[DFT (r2SCAN)] HgHf15C8N8 (P1, #1): volume of the unit cell = 391.7 Å³, number of atoms in the cell = 32
[WC] Nb (Im-3m, #229): unit cell volume = 35.06 Å³, number of atoms in the cell = 2
[DFT (PBEsol)] sodium silver bromide NaAgBr6 (R-3, #148): unit cell volume (hexagonal axes) = 683.0 Å³, number of atoms in the cell = 24, volume per atom = 28.46 Å³
[r2SCAN+D3(BJ)] Ni10Si2SeS3 (Amm2): volume of the unit cell = 418.4 Å³, number of formula units Z = 2, volume per atom = 13.08 Å³